crystal; symmetry; method; result
pyrite-type ZnS2; -; r2SCAN; "electron polaron coupling constant α 1.15; polaron binding energy for electrons 34 meV; electron polaron mass 0.66 m_0; Fröhlich electron-phonon coupling parameter for holes 1.28; binding energy E_pol of a hole polaron 37 meV; effective mass of the hole polaron 0.69 m_0"
orthorhombic Sr2MgAsP; Cmc2_1, orthorhombic; r2SCAN+rVV10 and r2SCAN; "electron polaron coupling constant α 0.964; polaron binding energy for electrons 29 meV; electron polaron mass 0.47 m_0; Fröhlich electron-phonon coupling parameter for holes 1.22; binding energy E_pol of a hole polaron 37 meV; effective mass of the hole polaron 0.78 m_0"
monoclinic BiSb3Te6; Cm, monoclinic; r2SCAN+rVV10 and r2SCAN; "electron polaron coupling constant α 0.220; polaron binding energy for electrons 3.4 meV; electron polaron mass 0.12 m_0; Fröhlich electron-phonon coupling parameter for holes 0.207; binding energy E_pol of a hole polaron 3.2 meV; effective mass of the hole polaron 0.11 m_0"
trigonal SrZnAsO; P-3m1, trigonal; r2SCAN; "electron polaron coupling constant α 0.535; polaron binding energy for electrons 25 meV; electron polaron mass 0.18 m_0; Fröhlich electron-phonon coupling parameter for holes 0.941; binding energy E_pol of a hole polaron 44 meV; effective mass of the hole polaron 0.74 m_0"
tetragonal Hf3Pd4Sb4; I-42m, tetragonal; r2SCAN; "electron polaron coupling constant α 0.127; polaron binding energy for electrons 2.9 meV; electron polaron mass 0.33 m_0; Fröhlich electron-phonon coupling parameter for holes 0.148; binding energy E_pol of a hole polaron 3.4 meV; effective mass of the hole polaron 0.41 m_0"
ZnGaAlS4; I-4; r2SCAN; "electron polaron coupling constant α 0.681; polaron binding energy for electrons 30 meV; electron polaron mass 0.32 m_0; Fröhlich electron-phonon coupling parameter for holes 1.46; binding energy E_pol of a hole polaron 65 meV; ⟨ħω_LO⟩ 43 meV"
orthorhombic Ca2ZnSnO5; Cmc2_1, orthorhombic; r2SCAN; "electron polaron coupling constant α 1.53; polaron binding energy for electrons 101 meV; electron polaron mass 0.44 m_0; Fröhlich electron-phonon coupling parameter for holes 4.95; binding energy E_pol of a hole polaron 342 meV; ⟨ħω_LO⟩ 65 meV"
rhombohedral ordered Ba0.5Sr0.5O; R-3m, rhombohedral; r2SCAN; "electron polaron coupling constant α 2.79; polaron binding energy for electrons 154 meV; electron polaron mass 0.99 m_0; Fröhlich electron-phonon coupling parameter for holes 5.21; binding energy E_pol of a hole polaron 299 meV; ⟨ħω_LO⟩ 53 meV"
CaPo; Fm-3m; r2SCAN+rVV10 and r2SCAN; "electron polaron coupling constant α 0.955; polaron binding energy for electrons 24 meV; electron polaron mass 0.43 m_0; Fröhlich electron-phonon coupling parameter for holes 0.954; binding energy E_pol of a hole polaron 24 meV; effective mass of the hole polaron 0.60 m_0"
Ag2CdSiSeS3; Cm; r2SCAN; "electron polaron coupling constant α 0.556; polaron binding energy for electrons 16 meV; electron polaron mass 0.22 m_0; Fröhlich electron-phonon coupling parameter for holes 1.38; binding energy E_pol of a hole polaron 40 meV; effective mass of the hole polaron 1.5 m_0"
AgInS2; R-3m; r2SCAN; "electron polaron coupling constant α 0.992; polaron binding energy for electrons 28 meV; Fröhlich electron-phonon coupling parameter for holes 1.23; binding energy E_pol of a hole polaron 35 meV; ⟨ħω_LO⟩ 28 meV"
monoclinic As2SeS2; P2_1/c, monoclinic; r2SCAN+rVV10 and r2SCAN; "electron polaron coupling constant α 0.691; polaron binding energy for electrons 18 meV; electron polaron mass 0.66 m_0; Fröhlich electron-phonon coupling parameter for holes 0.733; binding energy E_pol of a hole polaron 19 meV; effective mass of the hole polaron 0.81 m_0"